Simulation summary

We ran r2SCAN+U on DyNi(SO4)(OH)3 (Pnma) (at 300 K) and found that its phonon frequency below which 50% of the heat is carried for a grain size of 100 nm is 56 cm-1 and its phonon frequency below which 90% of the heat is carried for a grain size of 100 nm is 251 cm-1.
We ran r2SCAN meta-GGA on the potassium sodium aluminum oxide K2NaAlO3 (Cmme) (calculated at 600 K) and found that its phonon frequency below which 50% of the heat is carried for a grain size of 100 nm is 93 cm-1 and its phonon frequency below which 90% of the heat is carried for a grain size of 100 nm is 432 cm-1.